Computed values

AuCNS (space group R3m); HSE; unit cell volume (hexagonal axes): 263.4 Å³; number of formula units Z: 3
nickel oxide (space group Fm-3m); rVV10 (remark: not the ground state); unit-cell volume (Z = 4): 76.50 Å³; volume per atom: 9.562 Å³
alpha-quartz silica (space group P3_221); GGA-PBE; unit cell volume: 117.0 Å³; number of formula units Z: 3
Ge3C (space group R-3m); BEEF-vdW; volume of the conventional unit cell (hexagonal axes): 436.7 Å³; number of atoms in the cell: 24
HfTiNi2Si2 (space group Pmn2_1); GGA-PBE; cell volume V: 168.0 Å³; number of formula units Z: 2
Ra5Bi2O2 (space group P4/mmm); r2SCAN+rVV10; unit cell volume (9 atoms): 333.0 Å³
TiAlMo5 (space group Fmm2); EAM (force field); cell volume (Z = 4): 453.9 Å³; volume per atom: 16.21 Å³
grattarolaite (Fe3O3(PO4)) (space group R3m); r2SCAN+U; cell volume (hexagonal axes, Z = 3): 383.8 Å³
Cu2InAlS4 (space group I-42m); AM05; unit cell volume: 311.1 Å³; number of formula units Z: 2; volume per atom: 19.44 Å³
rock-salt TiN (space group Fm-3m); RPBE; unit cell volume: 78.22 Å³; number of formula units Z: 4; volume per atom: 9.777 Å³
Na2MnS3 (space group C2/m); r²SCAN; unit cell volume: 451.7 Å³; number of atoms in the cell: 24
KYZn6P5 (space group I4mm); GGA-PBE; unit cell volume (Z = 2): 506.2 Å³
Ag2WSe4 (space group I-42m); rev-vdW-DF2; volume of the unit cell (14 atoms): 373.7 Å³
CdZnO2 (space group P3m1); PBE+D4; cell volume: 57.02 Å³; number of atoms in the cell: 4
Au3BiTe4 (space group C2/m); GGA-PBEsol; volume of the unit cell (16 atoms): 419.7 Å³; volume per atom: 26.23 Å³
Ba2TeI2 (space group P-3m1); r2SCAN+rVV10; unit cell volume: 236.6 Å³; number of formula units Z: 1
Tl3CO3F (space group P6_3/m); SevenNet-0 (machine-learned potential); unit cell volume: 315.6 Å³; number of atoms in the cell: 16
BaSrZrO4 (space group Cm); r²SCAN; conventional cell volume (42 atoms): 674.1 Å³
CrGeIrO6 (space group P4_2nm); r2SCAN+U; cell volume V: 179.1 Å³; number of atoms in the cell: 18; volume per atom: 9.950 Å³
Na4CuNCl2 (space group Immm); r2SCAN+SOC; unit-cell volume (16 atoms): 345.8 Å³
CaY3Ag4 (space group P4/mmm); r²SCAN; volume of the conventional unit cell (8 atoms): 193.2 Å³; volume per atom: 24.15 Å³
Nb2CN (space group P-3m1); PET-MAD-S 1.6 (machine-learned potential); cell volume: 43.98 Å³; number of formula units Z: 1
Lu4Nb3VO16 (space group C2); r2SCAN+rVV10; unit cell volume: 559.2 Å³; number of formula units Z: 2
RhCu3 (space group Pmm2); r²SCAN; unit cell volume (4 atoms): 48.78 Å³; volume per atom: 12.19 Å³